Crystal, Symmetry, Theory, Remark, Result
orthorhombic Sc2SrTe4, #62, r2SCAN+rVV10, -, density 5.31 g/cm³; energy above competing phases -7 meV/atom; cohesive energy 4.51 eV/atom
monoclinic HgLi2SSe3Si, #8, PBEsol, -, density 4.638 g/cm³; mean distance to the nearest neighbour 2.320 Å; lattice constant a 7.963 Å; lattice constant b 8.065 Å; lattice constant c 6.918 Å; β of the conventional cell 124.5 °
tetragonal AsBa2LaO8Zr3, #129, r2SCAN, -, density 6.01 g/cm³; energy above competing phases 70 meV/atom; cohesive energy 6.69 eV/atom
rhombohedral ordered Sn0.5Ge0.5, #166, r2SCAN, -, density 5.51 g/cm³; cohesive energy 3.54 eV/atom; states at Fermi level 0.007 per eV per atom
NaZnBr3, R-3, r2SCAN, -, density 4.13 g/cm³; energy above competing phases 82 meV/atom; cohesive energy 2.58 eV/atom
orthorhombic Ca2Ge3LaPdPt2, #38, PBEsol, -, density 8.738 g/cm³; mean distance to the nearest neighbour 2.749 Å; lattice constant a 4.064 Å; lattice constant b 12.30 Å; lattice constant c 7.100 Å
tetragonal Bi2LaPd, #129, r2SCAN+rVV10, -, density 10.2 g/cm³
trigonal GeNbS6Zr, #156, r2SCAN+rVV10, -, density 4.037 g/cm³; mean distance to the nearest neighbour 2.486 Å; lattice constant a 3.491 Å; lattice constant c 17.51 Å; mean distance from the Nb site to its 6 nearest neighbours 2.499 Å
Zr0.76Y0.16La0.08O1.88 glass, -, r2SCAN+rVV10, a learned potential made the glass, density 5.518 g/cm³; Young's modulus 132.111 GPa; mean coordination of the cations 6.554; mean bond length 2.195 Å; formation energy -3.719 eV/atom
orthorhombic Be2MnP2, #58, r2SCAN, -, density 3.31 g/cm³; energy above competing phases -12 meV/atom; cohesive energy 3.94 eV/atom
triclinic P2Se7W, #2, r2SCAN+rVV10, -, density 5.04 g/cm³; energy above competing phases 38 meV/atom; cohesive energy 3.62 eV/atom
monoclinic Bi5In5Sn2, #12, r2SCAN+rVV10, -, density 8.91 g/cm³; energy above competing phases 120 meV/atom; cohesive energy 2.65 eV/atom; states at Fermi level 0.52 per eV per atom
La4Y4SnGe3S2, Amm2, r2SCAN, -, density 5.330 g/cm³; mean distance to the nearest neighbour 2.805 Å; lattice constant a 7.084 Å; lattice constant b 7.082 Å; lattice constant c 16.30 Å; mean distance from the S site to its 4 nearest neighbours 2.511 Å
trigonal Fe2Ga3Mn4, #164, r2SCAN, -, density 7.34 g/cm³; energy above competing phases 52 meV/atom; cohesive energy 3.55 eV/atom; states at Fermi level 0.57 per eV per atom
Ge2RuO6, P-31m, r2SCAN, -, density 6.52 g/cm³; cohesive energy 4.95 eV/atom; states at Fermi level 0.101 per eV per atom
Si0.55Al0.4Ti0.05O1.8 glass, -, r2SCAN+rVV10, a learned potential made the glass, density 2.510 g/cm³; Young's modulus 82.010 GPa; mean coordination of the cations 4.095; mean bond length 1.697 Å; formation energy -3.032 eV/atom